First-principles data

Calculations on Ca2Mg2As2O (I4/mmm, No. 139) with HSE06 with spin–orbit coupling yield a ratio of electrical conductivity to relaxation time at 900 K without doping of 0.00026 ×10¹⁸ per Ω m s.

Calculations on Mg2MoO5 (Cmcm, No. 63) with r2SCAN yield an electron effective mass m* of 1.41 mₑ.

Calculations on AlB2-type zirconium diboride (P6/mmm, No. 191) (-2% [0001] uniaxial strain) with r2SCAN yield a density of states within about 0.2 eV of the Fermi energy of 0.109 states/eV per atom, a total energy per atom referenced to zero strain of 5.341 meV/atom and a uniaxial stress (tension positive) of -8.242 GPa.

With r2SCAN, we obtain for Mg12In3Al (P4/mmm, No. 123) an In-5s N(E_F) per eV per In atom of 0.058, an In-5p N(E_F) per eV per In atom of 0.63 and an Al-3p N(E_F) per eV per Al atom of 0.65.

With r2SCAN, we obtain for SrAg10In2 (Fmmm, No. 69) a principal EFG component V_zz at the In site of -4.28 ×10²¹ V/m², a quadrupole asymmetry parameter for indium of 0.64, a magnitude of e²qQ/h at the In site of 80.0 MHz and a highest nuclear quadrupole resonance frequency of indium of 12.9 MHz.

With HSE06, we obtain for a (110) slab of MgCd7Te8 (F-43m, No. 216) (outermost layer Cd4Te4, subsurface MgCd3Te4, from the bulk band edges) a valence band maximum below the vacuum level of 5.85 eV.

Calculations on WMo2 (Fmmm) with r2SCAN yield a K_0 of 288 GPa.

Calculations on Na3SbTeSe3 (R3m) with r2SCAN+rVV10 yield a total magnetic moment per atom of 0.00 μB per atom.

With r2SCAN, we obtain for α-potassium octahydrotriborate an rms displacement of H along the a axis at 298 K of 0.271 Å, an rms displacement u_rms of H along [010] at T = 298 K of 0.250 Å and a 298 K rms displacement ⟨u_c²⟩^(1/2) of hydrogen atoms of 0.264 Å.

With r2SCAN+U, we obtain for Cu2CoSeO6 (C2/c) a closest Se–O contact distance of 1.70 Å, a closest Cu–O contact distance of 1.94 Å and a closest Co–O contact distance of 2.03 Å.

With r2SCAN, we obtain for InAl4PAs4 (Imm2, No. 44) a ΔH_f of -0.59 eV per atom.

With r2SCAN+rVV10 with HSE06 band edges, we obtain for an iron diphosphide (010) [Pnnm]/gallium selenide (0001) [P63/mmc] heterostructure a valence band offset of the film with respect to the substrate of -0.73 eV and a conduction band offset of the film with respect to the substrate of -0.91 eV.

Calculations on HfTi3O8 (Immm, No. 71) with HSE06 yield a lattice parameter a of 6.038 Å, a lattice constant b of 6.540 Å, a cell length c of 6.600 Å, a density ρ of 5.735 g/cc, a ⟨d_NN⟩ of 1.953 Å and a shortest O–neighbor distance in the first coordination shell of 1.928 Å.

Calculations on Ca2GeSe3 (Cm, No. 8) with r2SCAN+rVV10 yield a total magnetic moment per atom of 0.00 μB per atom.

With r2SCAN, we obtain for BaAg2SnS4 (I222, No. 23) a principal EFG component V_zz at the Sn site of 0.20 ×10²¹ V/m², a quadrupole asymmetry parameter for tin of 0.03, a principal EFG component V_zz at the S site of 11.3 ×10²¹ V/m², a quadrupole asymmetry parameter for sulfur of 0.75, a magnitude of e²qQ/h at the S site of 19.0 MHz and a highest nuclear quadrupole resonance frequency of sulfur of 10.4 MHz.

Calculations on BaMn2F6 (P-31m, No. 162) with r2SCAN+U and HSE06 yield a highest polar longitudinal optical phonon frequency of 451 cm⁻¹.